Computed values

According to r²SCAN+rVV10 and r²SCAN, TeSe2 (C2, #5) has a centre wavenumber of the strongest Raman band of 195 cm^-1, an area percentage of the strongest Raman peak of 66, a differential Raman cross section per unit volume of the strongest line of 360000 ×10⁻⁹ per cm per sr, a Raman scattering efficiency integrated over the whole spectrum of 550000 ×10⁻⁹ per cm per sr and a Tr(ε∞)/3 of 15.87. At the r²SCAN level, Y(HCO2)3 (R3m, #160) shows a centre wavenumber of the strongest Raman band of 3066 cm^-1, an area percentage of the strongest Raman peak of 29, a differential Raman cross section per unit volume of the strongest line of 100 ×10⁻⁹ per cm per sr, a Raman scattering efficiency integrated over the whole spectrum of 360 ×10⁻⁹ per cm per sr and a Tr(ε∞)/3 of 2.96. According to r²SCAN, Y3ScO6 (R-3, #148) has a centre wavenumber of the strongest Raman band of 340 cm^-1, an area percentage of the strongest Raman peak of 22, a differential Raman cross section per unit volume of the strongest line of 64 ×10⁻⁹ per cm per sr, a Raman scattering efficiency integrated over the whole spectrum of 290 ×10⁻⁹ per cm per sr and a Tr(ε∞)/3 of 3.86. At the r²SCAN level, YScO3 (Ibca, #73) shows a centre wavenumber of the strongest Raman band of 406 cm^-1, an area percentage of the strongest Raman peak of 15, a differential Raman cross section per unit volume of the strongest line of 51 ×10⁻⁹ per cm per sr, a Raman scattering efficiency integrated over the whole spectrum of 340 ×10⁻⁹ per cm per sr and a Tr(ε∞)/3 of 4.02. According to r²SCAN, YGa2 (P6/mmm, #191) has a centre wavenumber of the strongest Raman band of 275 cm^-1. According to r²SCAN+rVV10 and r²SCAN, ottemannite Sn2S3 (Pnma, #62) has a centre wavenumber of the strongest Raman band of 307 cm^-1, an area percentage of the strongest Raman peak of 40, a differential Raman cross section per unit volume of the strongest line of 12000 ×10⁻⁹ per cm per sr, a Raman scattering efficiency integrated over the whole spectrum of 31000 ×10⁻⁹ per cm per sr and a Tr(ε∞)/3 of 8.61. At the r²SCAN+rVV10 and r²SCAN level, AgMg2InSe4 (I-42m, #121) shows a centre wavenumber of the strongest Raman band of 187 cm^-1, an area percentage of the strongest Raman peak of 34, a differential Raman cross section per unit volume of the strongest line of 1100 ×10⁻⁹ per cm per sr, a Raman scattering efficiency integrated over the whole spectrum of 3400 ×10⁻⁹ per cm per sr and a Tr(ε∞)/3 of 5.60. According to r²SCAN+rVV10 and r²SCAN, LiTlHPO3 (C2) has a centre wavenumber of the strongest Raman band of 55 cm^-1, an area percentage of the strongest Raman peak of 18, a differential Raman cross section per unit volume of the strongest line of 150 ×10⁻⁹ per cm per sr, a Raman scattering efficiency integrated over the whole spectrum of 850 ×10⁻⁹ per cm per sr and a Tr(ε∞)/3 of 3.36. According to r²SCAN, Ca3La3(BO3)5 (P63mc, #186) has a centre wavenumber of the strongest Raman band of 351 cm^-1, an area percentage of the strongest Raman peak of 9, a differential Raman cross section per unit volume of the strongest line of 16 ×10⁻⁹ per cm per sr, a Raman scattering efficiency integrated over the whole spectrum of 180 ×10⁻⁹ per cm per sr and a Tr(ε∞)/3 of 3.42. According to r²SCAN, Ca3Lu4O9 (R3, #146) has a centre wavenumber of the strongest Raman band of 394 cm^-1, an area percentage of the strongest Raman peak of 20, a differential Raman cross section per unit volume of the strongest line of 31 ×10⁻⁹ per cm per sr, a Raman scattering efficiency integrated over the whole spectrum of 160 ×10⁻⁹ per cm per sr and a Tr(ε∞)/3 of 3.71. At the r²SCAN level, monoclinic Ba2BiTaO6 shows a centre wavenumber of the strongest Raman band of 183 cm^-1, an area percentage of the strongest Raman peak of 29, a differential Raman cross section per unit volume of the strongest line of 100 ×10⁻⁹ per cm per sr, a Raman scattering efficiency integrated over the whole spectrum of 350 ×10⁻⁹ per cm per sr and a Tr(ε∞)/3 of 5.14. At the r²SCAN level, half-Heusler TiNiSn shows a centre wavenumber of the strongest Raman band of 252 cm^-1, an area percentage of the strongest Raman peak of 65, a differential Raman cross section per unit volume of the strongest line of 9900 ×10⁻⁹ per cm per sr, a Raman scattering efficiency integrated over the whole spectrum of 15000 ×10⁻⁹ per cm per sr and a Tr(ε∞)/3 of 21.45.